First-principles data

r2SCAN+rVV10 predicts that TiW (110) [bcc (110)]/lanthanum hafnate (110) (remark: this method failed a lab check: work of separation) has an interfacial work of separation of 1.43 J/m^2.